* Cu1 O5 Ti2 in #15: r2SCAN+U energy lowering from the most stable collinear to a spiral spin structure 0.0 meV per magnetic atom, angular deviation δθ from collinearity for the nearest twisted spin pair in the magnetic spiral 0.00 deg, twist rate of the spin spiral 0 ° per nm